DFT results

According to r2SCAN, a-Zr–Nb (78 at.% Zr and 22 at.% Nb) (remark: a learned potential made the glass; not converged) has an absolute Seebeck coefficient at 300 K of 2.9 μV K⁻¹.

According to r2SCAN, a-W–Zr (68 at.% W and 32 at.% Zr) (remark: a learned potential made the glass; not converged) has an absolute Seebeck coefficient at 300 K of 4.2 μV K⁻¹.